1. Zn5Fe (space group Cmmm): PBEsol (remark: other calculations of this phase find no net moment) net moment per formula unit 1.85 μB